r2SCAN predicts that La₂CuGe₃ in P6̄m2 has a plasma frequency of 3.67 eV, a rms Fermi velocity of 5.68 ×10⁵ m/s, a resistivity times mean free path of 22.7 ×10⁻¹⁶ Ω m², a lowest plasma frequency of 1.34 eV, a highest plasma frequency of 4.40 eV and a resistivity times mean free path along best axis of 16.1 ×10⁻¹⁶ Ω m².

r2SCAN gives CrRu₄Al₃ in I4/mmm a plasma frequency of 3.67 eV, a rms Fermi velocity of 3.89 ×10⁵ m/s, a resistivity times mean free path of 16.0 ×10⁻¹⁶ Ω m², a lowest plasma frequency of 2.76 eV, a highest plasma frequency of 4.04 eV and a resistivity times mean free path along best axis of 14.0 ×10⁻¹⁶ Ω m².

r2SCAN predicts that HfTaCAs in P-3m1 has a plasma frequency of 3.23 eV, a rms Fermi velocity of 6.49 ×10⁵ m/s, a resistivity times mean free path of 31.7 ×10⁻¹⁶ Ω m², a lowest plasma frequency of 3.12 eV, a highest plasma frequency of 3.29 eV and a resistivity times mean free path along best axis of 30.1 ×10⁻¹⁶ Ω m².

r2SCAN predicts that La₂MnRh₄As₃ in P4̄m2 has a plasma frequency of 1.83 eV, a rms Fermi velocity of 2.11 ×10⁵ m/s, a resistivity times mean free path of 34.6 ×10⁻¹⁶ Ω m², a lowest plasma frequency of 1.18 eV, a highest plasma frequency of 2.08 eV and a resistivity times mean free path along best axis of 27.1 ×10⁻¹⁶ Ω m².

r2SCAN predicts that BaAu in Fm3̄m has a plasma frequency of 4.28 eV, a rms Fermi velocity of 6.35 ×10⁵ m/s and a resistivity times mean free path of 17.7 ×10⁻¹⁶ Ω m².

r2SCAN predicts that Ba3In2 in I4/mmm has a plasma frequency of 1.92 eV, a rms Fermi velocity of 4.00 ×10⁵ m/s, a resistivity times mean free path of 58.3 ×10⁻¹⁶ Ω m², a lowest plasma frequency of 1.35 eV, a highest plasma frequency of 2.15 eV and a resistivity times mean free path along best axis of 46.7 ×10⁻¹⁶ Ω m².

r2SCAN predicts that CoNiPd₂ in P4/mmm has a plasma frequency of 6.47 eV, a rms Fermi velocity of 4.68 ×10⁵ m/s, a resistivity times mean free path of 7.06 ×10⁻¹⁶ Ω m², a lowest plasma frequency of 6.20 eV, a highest plasma frequency of 6.99 eV and a resistivity times mean free path along best axis of 5.77 ×10⁻¹⁶ Ω m².

r2SCAN predicts that SrPtRuO₆ in P312 has a plasma frequency of 1.23 eV, a rms Fermi velocity of 1.31 ×10⁵ m/s, a resistivity times mean free path of 45.0 ×10⁻¹⁶ Ω m², a lowest plasma frequency of 0.65 eV, a highest plasma frequency of 1.44 eV and a resistivity times mean free path along best axis of 34.5 ×10⁻¹⁶ Ω m².

r2SCAN gives Y₂Co₄GaGe₃ in P4̄m2 a plasma frequency of 2.33 eV, a rms Fermi velocity of 2.13 ×10⁵ m/s, a resistivity times mean free path of 21.1 ×10⁻¹⁶ Ω m², a lowest plasma frequency of 1.85 eV, a highest plasma frequency of 2.54 eV and a resistivity times mean free path along best axis of 18.6 ×10⁻¹⁶ Ω m².

r2SCAN gives HfNb3Mo2 in P4/mmm a plasma frequency of 5.64 eV, a rms Fermi velocity of 4.48 ×10⁵ m/s, a resistivity times mean free path of 7.72 ×10⁻¹⁶ Ω m², a lowest plasma frequency of 4.13 eV, a highest plasma frequency of 6.26 eV and a resistivity times mean free path along best axis of 6.24 ×10⁻¹⁶ Ω m².

r2SCAN predicts that Ca₃Au₄Zn₂ in C2/m has a plasma frequency of 4.87 eV, a rms Fermi velocity of 6.51 ×10⁵ m/s, a resistivity times mean free path of 14.7 ×10⁻¹⁶ Ω m², a lowest plasma frequency of 3.92 eV, a highest plasma frequency of 5.69 eV and a resistivity times mean free path along best axis of 11.1 ×10⁻¹⁶ Ω m².

r2SCAN gives Nb₂V₄Zn₃C₃ in C2/c a plasma frequency of 1.73 eV, a rms Fermi velocity of 1.82 ×10⁵ m/s, a resistivity times mean free path of 32.7 ×10⁻¹⁶ Ω m², a lowest plasma frequency of 1.65 eV, a highest plasma frequency of 1.82 eV and a resistivity times mean free path along best axis of 31.1 ×10⁻¹⁶ Ω m².